Calculated properties

r2SCAN meta-GGA gives ScAl2N3 (Cmc21) a cell volume of 276.2 Å³, a number of formula units Z of 4 and a volume per atom of 11.51 Å³.
PET-MAD-S 1.6 (machine-learned potential) gives Ti2V2CN3 (Pm) a volume of the unit cell (8 atoms) of 73.57 Å³ and a volume per atom of 9.196 Å³.
optB88-vdW predicts that Ti2VMo2 (R-3m) has a unit cell volume (hexagonal axes, 15 atoms) of 230.8 Å³ and a volume per atom of 15.39 Å³.
HSE06 hybrid DFT gives NaBeSb (P63/mmc) a cell volume (6 atoms) of 138.8 Å³.
r2SCAN meta-GGA predicts that MoAgNi2 (Pmm2) has a volume of the conventional unit cell (4 atoms) of 52.96 Å³.
DFT (PBEsol) gives AgFe2SbTe4 (Aem2) (remark: not the ground state) a unit cell volume of 921.0 Å³ and a number of formula units Z of 4.
HSEsol predicts that MgLaAg2Al (I-4m2) has a volume of the conventional unit cell of 222.4 Å³, a number of atoms in the cell of 10 and a volume per atom of 22.24 Å³.
PET-OMat-S (machine-learned potential) gives NbV3Fe4Sb4 (P-43m) a cell volume of 199.3 Å³ and a number of atoms in the cell of 12.
rVV10 gives Pt3STe4Se (R3) a unit cell volume (hexagonal axes) of 661.1 Å³ and a number of atoms in the cell of 27.
HISS predicts that Pb3Sn2Se2Te3 (C2/m) has a unit-cell volume (20 atoms) of 624.4 Å³ and a volume per atom of 31.22 Å³.
HSE06 hybrid DFT predicts that CaAuCd3 (I4mm) has a conventional cell volume (10 atoms) of 246.3 Å³.
GFN1-xTB (tight binding) predicts that VRh8 (I4/mmm) has a unit cell volume of 241.8 Å³ and a number of formula units Z of 2.
r2SCAN meta-GGA gives LaAgRu4O12 (C2/m) a volume of the unit cell (36 atoms) of 469.1 Å³.
r2SCAN+U gives IrVO4 (P21) a unit cell volume of 122.9 Å³ and a number of atoms in the cell of 12.
HSE06 hybrid DFT gives La2O2(SeO4) (C2/c) a unit cell volume of 517.3 Å³ and a number of formula units Z of 4.
r2SCAN+rVV10 predicts that TlPb2BiTe4 (P4/mmm) has a volume of the conventional unit cell (Z = 1) of 268.6 Å³.
DFT (PBEsol) predicts that Y3Ag2Al (P4/mmm) has a unit cell volume of 137.6 Å³ and a number of atoms in the cell of 6.
r2SCAN meta-GGA gives CaGeO3 (C2/c) a conventional cell volume (40 atoms) of 536.0 Å³.
rev-vdW-DF2 gives SnZrS2Te2 (Cm) a unit cell volume of 342.1 Å³ and a number of formula units Z of 2.
r2SCAN+rVV10 gives Li2MgPH (P4/mbm) a unit cell volume of 123.5 Å³ and a number of formula units Z of 2.
MACE-MPA-0 (machine-learned potential) predicts that NiCu5 (P-3m1) has a unit cell volume (6 atoms) of 70.86 Å³ and a volume per atom of 11.81 Å³.
r2SCAN meta-GGA predicts that CuSbSe (Pnma) has a unit cell volume (12 atoms) of 297.6 Å³.
PET-MAD-S 1.6 (machine-learned potential) gives TaWMoP3 (Cm) a volume of the unit cell of 178.6 Å³ and a number of atoms in the cell of 12.
PET-MAD-S 1.6 (machine-learned potential) gives Sr2SO (P4/mmm) a cell volume V of 92.56 Å³ and a number of formula units Z of 1.